orthorhombic O5 Sn1 W1 (Amm2, no. 38), fixed IrWO5 cell
functional: TPSS
average DOS within approximately ±0.2 eV of the Fermi level: 0.115 states/eV per atom

hexagonal Ba1 Rh4 Sn2 Sr1 (P-6m2, no. 187)
functional: r²SCAN
optical absorption per unit volume of a small spherical particle in water between 400 and 700 nm: 19 μm²/μm³
optical absorption per unit volume of a small spherical particle in water between 700 and 1350 nm: 5.5 μm²/μm³

trigonal B2 Ba1 Be2 F2 Mg1 O6 (P-3c1, no. 165)
functional: r²SCAN
number of 5p electrons per barium atom in filled states: 5.9
VBM-referenced center of mass of the occupied Ba 5p partial DOS: -9.83 eV
number of 2p electrons per boron atom in filled states: 1.1
VBM-referenced center of mass of the occupied B 2p partial DOS: -4.01 eV
number of 2p electrons per oxygen atom in filled states: 5.1
VBM-referenced center of mass of the occupied O 2p partial DOS: -2.33 eV

cubic Ge1 Ni7 (Fm-3m, no. 225)
functional: PBEsol
current-weighted average electron MFP ⟨ℓ⟩ at 300 K: 23 nm
current spin polarization (majority spin positive): 63 %

monoclinic As1 Mg1 Pd3 (C2/m, no. 12)
functional: r²SCAN
bulk modulus: 123 GPa

triclinic C7H7BrN2S (P-1, no. 2), P = 2 GPa
functional: LDA
theoretical lowest direct bandgap: 3.039 eV

monoclinic Co1 Rh1 Sn2 Ta2 (Pm, no. 6)
functional: r²SCAN
theoretical band gap Eg: 1.03 eV

orthorhombic Mg1 Sn1 Y1 (Pnma, no. 62)
functional: r²SCAN
Y spin moment magnitude (with SOC): 0.22 Bohr magnetons
total spin magnetic moment with spin-orbit coupling: 0.58 μB per formula unit